First-principles data

| formula | symmetry | system | functional | energy of formation [eV/atom] | measured |
|---|---|---|---|---|---|
| Ir2 Sn2 Ti1 | P-3m1, trigonal | - | r²SCAN | -0.51 | - |
| Sb1 Te2 Tl1 | R-3m, rhombohedral | - | GGA-PBEsol | -0.20 | - |
| Al2 Ga1 In1 P4 | I-42m, tetragonal | - | PET-OMAD-S+D3(BJ) (machine-learned potential) | -0.38 | - |
| TlIBr | I4/mmm | - | r2SCAN+rVV10 | -0.58 | - |
| ZrTiO4 | I41/amd | - | r²SCAN | -3.44 | ZrTiO4 (Pbcn): formation enthalpy -2024.1 kJ/mol (298 K) |
| Rh2CuSi | Pnma | - | r²SCAN | -0.47 | - |
| Ca5 N6 Si2 | C2/m, monoclinic | - | r²SCAN | -1.33 | - |
| Ca3 H1 In1 | Pm-3m, cubic | - | r²SCAN | -0.44 | - |
| B4 Ta1 Ti1 | P6/mmm, hexagonal | - | r²SCAN | -0.93 | - |
| TaW2N3 | R32 | - | GGA-PBEsol | -0.66 | - |
| F1 H3 Na4 | Pm-3m, cubic | - | GGA-PBEsol | -0.83 | - |
| Hg1 P2 | P-3m1, trigonal | - | r2SCAN+D4 | 0.04 | - |
| Ir1 Pt3 Sr4 | P6_3/mmc, hexagonal | - | r2SCAN+rVV10 | -0.68 | - |
| Fe4 Na1 S4 | Cmmm, orthorhombic | - | r2SCAN+rVV10 | -0.61 | - |
| Ag1 Cs1 Hg2 I6 | P1, triclinic | - | r2SCAN+rVV10 | -0.62 | - |
| Hf1 O4 S1 Sc2 | P6_3/mmc, hexagonal | - | GGA-PBE | -3.15 | - |
| Ca1 Mn2 O6 Sr1 | I-42m, tetragonal | - | r2SCAN+U | -2.51 | - |
| Cu1 Ga6 La1 | P4/mmm, tetragonal | - | r²SCAN | -0.43 | - |
| Al2 Mg3 O6 | C2/m, monoclinic | - | HSE | -2.89 | - |
| fergusonite LaNbO4 | C2/c, monoclinic | - | r²SCAN | -3.42 | - |
| ordered W0.5Mo0.5Te2 | Pmn2_1, orthorhombic | sheet, 1-layer slab | PBE+D3(BJ) | -0.04 | - |
| H1 Rb1 S1 | P4/nmm, tetragonal | - | r²SCAN | -0.88 | H1 Rb1 S1 (R-3m): formation enthalpy -0.902 eV/atom (298 K) |
| H1 In1 O2 | Pmn2_1, orthorhombic | - | r2SCAN+rVV10 | -1.63 | - |
| Ta2NbCN2 | P3m1 | - | GGA-PBEsol | -1.00 | - |
| F3 Fe1 Ni1 O1 | Pmn2_1, orthorhombic | - | r2SCAN+U | -2.18 | - |
| Cl6 Fe1 K3 Na1 | P2_1/m, monoclinic | - | r2SCAN+U+rVV10 | -1.83 | - |
| La2 Ni2 O5 | P4/mmm, tetragonal | - | r2SCAN+U | -2.51 | - |
| Cr1 Na1 O6 S1 | Ama2, orthorhombic | - | r2SCAN+U | -1.78 | - |
| InAlSi2Te6 | R3 | - | r2SCAN+rVV10 | -0.31 | - |
| In1 Mo2 O8 Rb1 | P-3, trigonal | - | r²SCAN | -2.14 | - |
| ordered Rb0.25Li0.75I | Pm-3m, cubic | - | PET-OMAD-S (machine-learned potential) | -1.25 | - |
| Cu1 Fe2 Li3 O6 | C2/m, monoclinic | - | r2SCAN+U | -1.72 | - |